Calculated properties

1. ScGaAl2N4 in Pm: r2SCAN meta-GGA shortest N nearest-neighbour distance 1.848 Å, longest N bond length in the first coordination shell 2.133 Å